Zr2Pt9Zn (P4/mmm) was studied in r2SCAN, where its unscreened Drude plasma energy equals 3.51 eV, its lowest principal unscreened plasma frequency equals 3.36 eV, its αs (opaque sample) equals 42 %, its T_vis of a 10 nm film equals 11 %, its width of the hyperbolic frequency range equals 0.00 eV and its absorptive part ε2 of the interband dielectric function averaged from 800 to 2500 nm equals 26.
Within r2SCAN, SrAg₄In (F-43m) is found to have an unscreened Drude plasma energy of 5.01 eV, a first (lowest) plasmon energy of 9.25 eV, a plasmonic FOM (−Re ε/Im ε) at 633 nm of 0.58, an αs (opaque sample) of 33 %, a T_vis of a 10 nm film of 22 % and an absorptive part ε2 of the interband dielectric function averaged from 800 to 2500 nm of 29.
Within r2SCAN, La₂Ni₃CuGe₄ (P-4m2) is found to have an unscreened Drude plasma energy of 4.59 eV, a lowest principal unscreened plasma frequency of 3.68 eV, a first (lowest) plasmon energy of 15.19 eV, an αs (opaque sample) of 44 %, a T_vis of a 10 nm film of 36 % and a width of the hyperbolic frequency range of 0.00 eV.
Within r2SCAN, Zr₃AgZn₂ (P4/mmm) is found to have an unscreened Drude plasma energy of 3.22 eV, a lowest principal unscreened plasma frequency of 2.88 eV, a first (lowest) plasmon energy of 14.01 eV, a plasmonic FOM (−Re ε/Im ε) at 633 nm of 0.12, an αs (opaque sample) of 43 % and a T_vis of a 10 nm film of 24 %.
Au₂InBi (Pm) was studied in r2SCAN, where its unscreened Drude plasma energy equals 7.00 eV, its lowest principal unscreened plasma frequency equals 6.24 eV, its first (lowest) plasmon energy equals 10.95 eV, its plasmonic FOM (−Re ε/Im ε) at 633 nm equals 1.1, its αs (opaque sample) equals 22 % and its T_vis of a 10 nm film equals 18 %.
SrPd5Au7 (Imm2) was studied in r2SCAN, where its unscreened Drude plasma energy equals 4.34 eV, its lowest principal unscreened plasma frequency equals 4.14 eV, its plasmonic FOM (−Re ε/Im ε) at 633 nm equals 0.35, its αs (opaque sample) equals 37 %, its T_vis of a 10 nm film equals 32 % and its width of the hyperbolic frequency range equals 0.00 eV.
Y₂TiRuSi₂ (P-4m2) was studied in r2SCAN, where its unscreened Drude plasma energy equals 3.15 eV, its lowest principal unscreened plasma frequency equals 2.42 eV, its first (lowest) plasmon energy equals 16.21 eV, its plasmonic FOM (−Re ε/Im ε) at 633 nm equals 0.07, its αs (opaque sample) equals 48 % and its T_vis of a 10 nm film equals 33 %.
Within r2SCAN, TaVW₂ (Fm-3m) is found to have an unscreened Drude plasma energy of 7.61 eV, a first (lowest) plasmon energy of 15.43 eV, an αs (opaque sample) of 35 %, a T_vis of a 10 nm film of 18 % and an absorptive part ε2 of the interband dielectric function averaged from 800 to 2500 nm of 24.